NaTlZn2P2 (space group P-3m1) by hybrid DFT (HSE06) → volume of the conventional unit cell 133.9 Å³, number of atoms in the cell 6
SrSbAsO6 (space group P312) by hybrid DFT (HSE06) → volume of the conventional unit cell 121.1 Å³, number of formula units Z 1, volume per atom 13.46 Å³
hexagonal HgO by DFT (r2SCAN) → volume of the conventional unit cell (Z = 3) 100.7 Å³
tetragonal SrAm2Ti2O7 (space group I4/mmm, #139) by r²SCAN+U → volume of the conventional unit cell 307.4 Å³, number of formula units Z 2
hexagonal HfMoN2 (space group P-6m2, #187) by DFT (PBEsol) → volume of the conventional unit cell 42.18 Å³, number of formula units Z 1, volume per atom 10.55 Å³
hexagonal Cd2CoSn (space group P63/mmc, #194) by hybrid DFT (HSE06) → volume of the conventional unit cell 149.0 Å³, number of atoms in the cell 8
orthorhombic Cs2CdClF3 (space group Immm, #71) by SevenNet-l3i5 (machine-learned potential) → volume of the conventional unit cell 369.2 Å³, number of formula units Z 2
triclinic InAl2GaAs2Sb2 (space group P1, #1) by DFT (PBEsol) → volume of the conventional unit cell 216.2 Å³, number of formula units Z 1
monoclinic Ca2CoPt3 (space group C2/m, #12) by HISS → volume of the conventional unit cell (12 atoms) 220.0 Å³
tetragonal NiSe (space group P4/nmm, #129) by r²SCAN+rVV10 → volume of the conventional unit cell 70.45 Å³, number of formula units Z 2
tetragonal CuGeO2 (space group P4/nmm, #129) by rev-vdW-DF2 → volume of the conventional unit cell (8 atoms) 107.4 Å³, volume per atom 13.42 Å³
tetragonal N (space group P42/mnm, #136) by PBEsol+D3 → volume of the conventional unit cell 76.96 Å³, number of atoms in the cell 4, volume per atom 19.24 Å³